Within r²SCAN+rVV10, RbCuAl2Te4 (space group No. 40) is found to have an enthalpy of formation of -0.65 eV per atom.
Ag4CuF5 (space group No. 87) was studied in r2SCAN meta-GGA, where its enthalpy of formation equals -1.27 eV per atom.
Experimentally, GeS (Pnma) has a formation enthalpy of -69 kJ/mol (orthorhombic). Within vdW-DF2, orthorhombic GeS is found to have an enthalpy of formation of -0.41 eV per atom.
Within r2SCAN meta-GGA, Y5Pa2O12 (space group No. 12) is found to have an enthalpy of formation of -3.68 eV per atom.
Within HSE06 hybrid DFT, Zn2Si (space group P-3m1) (remark: doubtful: it includes the strain energy of another functional's geometry) is found to have an enthalpy of formation of 0.26 eV per atom.
Y5Sc3O4 (space group No. 5) was studied in MACE-MPA-0 (machine-learned potential), where its enthalpy of formation equals -1.93 eV per atom.
Within DFT (PBEsol), Sr2ZrBiO6 (space group No. 14) is found to have an enthalpy of formation of -2.63 eV per atom.
Ti2Nb3B6 (space group No. 38) was studied in r2SCAN meta-GGA, where its enthalpy of formation equals -0.93 eV per atom.